Boltzmann equation in PET-MAD, on a structure that the potential relaxed and DFT didn't predicts that PbZrSe3 (space group Pnma) (temperature: 300) has an orientationally averaged κ_ph at T = 300 K from the BTE with MLIP force constants of 0.93 W/m-K, a maximum directional lattice thermal conductivity κ_lat at T = 300 K (BTE with MLIP force constants) of 0.96 W/m-K, a lattice thermal conductivity along the least conductive direction at 300 K (BTE, machine-learned potential) of 0.91 W/m-K, a κ_L,max/κ_L,min at 300 K (MLIP, BTE) of 1.06, a mean lattice contribution to the thermal conductivity at 300 K with all elements monoisotopic (Boltzmann equation, machine-learnt potential) of 0.94 W/m-K and a MLIP-predicted mean relative line width of the phonon modes at 300 K from the Peierls-Boltzmann equation of 6.9 %.

PET-MAD-S 1.6 (machine-learned potential) gives AlBP2 (space group R3m, #160) (+1.6% uniaxial deformation along [0001], cell otherwise fixed) a lowest zone-center optical phonon frequency (negative if imaginary) of 148.9 cm^-1.

r²SCAN predicts that SrIn6 (space group P4/nbm, #125) has a width of the hyperbolic energy window of 0.00 eV, a chroma √(a*² + b*²) of 2, a CIE L* of 87, a color coordinate a* of -1, a b* (yellowness/blueness) of -1 and a lowest plasma energy E_p over electric-field directions of 3.03 eV.

HSE gives Li2TiN2 (space group C2/c, #15) a computed VBM–CBM gap of 2.10 eV.

r2SCAN, from the optical spectrum predicts that NaCu4Sb2 (space group R-3m, #166) has an ω_p,intra of 4.42 eV.

r2SCAN+rVV10 predicts that (NO2)OsF6 (space group Cmmm) has a volume of 12.6 Å3/atom.

r²SCAN gives Tl2CdI2Cl2 (space group I4/mmm, #139) a density ρ of 5.87 g/cm^3, an E_hull (compound itself excluded from the hull) of 7 meV per atom and a cohesive energy of 2.50 eV per atom.

GGA-PBEsol predicts that cesium silver indium chloride double perovskite (space group Fm-3m, #225) has a lowest zone-center optical phonon frequency (negative if imaginary) of 35.80 cm^-1.

DFT-LDA gives an atomically thin sheet of ZrSeTe (space group P-3m1, #164) (3-layer slab) a cleaving energy of 0.25 J/m².

r2SCAN+rVV10, at 0 K, by one route gives Ag2MnZrS4 (space group Pm, #6) a spontaneous polarisation of 28.2 μC/cm².

GGA-PBEsol gives cubic Rb3Sb (space group Fm-3m) (remark: doubtful) a static dielectric constant ε_0 of 19.7.

DFT-LDA gives AuCu3-type YIn3 (space group Pm-3m) (-4.5% biaxial strain in the (001) plane, other dimensions held) a D(E) averaged from about 0.2 eV below to about 0.2 eV above E_F of 0.424 states/eV per atom, an E(ε) − E(0) of 56.31 meV per atom and an average of the two in-plane principal stresses (tension taken as positive) of -9.486 GPa.

PBE0@PBE gives SnSiO4 (space group I-4, #82) a computed minimum direct band gap of 6.177 eV.

PET-OMAD-S (machine-learned potential) predicts that Sc3AlN4 (space group R-3m, #166) has an orientation-averaged phonon thermal conductivity at 300 K of 19.22 W/m-K, a 300 K lattice thermal conductivity (LTC) transverse to the c axis of 20.73 W/m-K, a lattice thermal conductivity κ_L along c at 300 K of 16.19 W/m-K and an isotropic average of the lattice thermal conductivity tensor at 300 K in the absence of isotopic disorder of 19.22 W/m-K.

r2SCAN+rVV10 gives Na2BiSb (space group P2_1/c, #14) an incompressibility of 22 GPa.

r²SCAN predicts that ThBeC (space group P6_3/mmc, #194) has a r2SCAN square-wire resistivity ρ (w = 8 nm, T = 300 K) of 35.3 μΩ·cm.

r2SCAN+rVV10 predicts that titanium trichloride (TiCl3) (space group P-1, #2) has a density ρ of 2.50 g/cm^3, an E_hull (compound itself excluded from the hull) of 110 meV per atom and a cohesive energy of 4.09 eV per atom. Experimentally, TiCl3 (hexagonal) has a density of 2.64 g/cm³ (298 K). Experimentally, TiCl3 (phase not stated) has a cohesive energy of 3.93 eV per atom (heats of formation).

r2SCAN with the coupling to phonons gives Hf3Rh3Ge2Si (space group P-62m, #189) an electronic specific heat coefficient γ calculated with r2SCAN of 22.46 mJ/(mol K²).

GGA-PBE gives BiNbO4 (space group Cmmm) a hole effective mass (harmonic mean over directions) of 0.346 m0.

G0W0 with the Bethe-Salpeter equation (from r2SCAN) predicts that strontium hydride chloride (SrHCl) (space group P4/nmm, #129) has a computed optical gap E_opt from G_0W_0 plus the Bethe-Salpeter equation of 5.90 eV, a lowest direct exciton energy (G0W0+BSE) of 5.90 eV and a computed exciton binding energy E_b accounted for in the optical band gap of 0.52 eV.

r2SCAN+rVV10 gives Sr2SnI6 (space group R-3m, #166) a static dielectric constant ε_0 of 17.0.

HSE gives a (10-10) film of Sr (about 11 Å thick) (remark: doubtful: this k-mesh is coarse for a metal) a work function Φ of 2.53 eV.

r2SCAN+U predicts that CaMnTc2O6 (space group P21/m) has a formation energy from the elements of -2.19 eV per atom.

r²SCAN gives NaAlP2S6 (space group Fdd2, #43) a density ρ of 2.14 g/cm^3, an E_hull (compound itself excluded from the hull) of -35 meV per atom and a cohesive energy of 3.69 eV per atom.

HSE predicts that Cd4AsSe2Cl (space group Pm, #6) has a computed VBM–CBM gap of 0.69 eV.

r²SCAN gives magnesium sulfide (MgS) (space group F-43m, #216) a net spin moment of 0.00 μB per atom.

r²SCAN gives MnRhIr2Si2 (space group P2_1/m, #11) a net spin moment of 0.00 μB per atom.

rev-vdW-DF2 predicts that CdSb2Br2 (space group P-3m1, #164) has a computed VBM–CBM gap of 0.42 eV.

GGA-PBEsol gives ScGaN2 (space group R-3m, #166) a modulus of rigidity (Hill average) of 105.9 GPa, an E_Hill of 273.7 GPa, an elastic constant C11 of 429.8 GPa, an elastic constant C12 of 137.3 GPa and an elastic constant C13 of 103.2 GPa.

GGA-PBE predicts that LiNiSi2 (space group Cmcm, #63) has a net spin moment of 0.00 μB per atom.

r²SCAN predicts that EuBeSi2N4 (space group P-62c, #190) has a formation energy from the elements of -1.43 eV per atom.

r²SCAN predicts that CaThAl4 (space group P6/mmm, #191) has a density ρ of 4.33 g/cm^3, a cohesive energy of 4.09 eV per atom and a total density of states (TDOS) at E_F of 0.35 per eV per atom.